Calculated properties

Crystal, Space group, Method, Result
monoclinic CoC4O4·6H2O, No. 14, r2SCAN+U+rVV10, energy of formation -0.96 eV per atom
rhombohedral Pt3B2, No. 167, r2SCAN, mean Bader charge (Pt) -0.26 e; mean Bader charge (B) 0.39 e